{"formula": "FeLiS2", "sg": "P-3m1", "xc": "DFT-PBE", "remark": "another spin order may be lower", "net magnetic moment [μB per formula unit]": 1.00}
{"formula": "Al24NiB7N32", "sg": "P1", "xc": "DFT-r2SCAN", "remark": "the magnetic order is undecided", "net magnetic moment [μB per formula unit]": 3.00}
{"formula": "Co7Mn2Er3", "sg": "R-3m", "xc": "DFT-r2SCAN", "remark": "4f moments left out", "net magnetic moment [μB per formula unit]": 15.52}
{"formula": "CeB3C3", "sg": "R3m", "xc": "DFT-PBEsol", "net magnetic moment [μB per formula unit]": 0.14}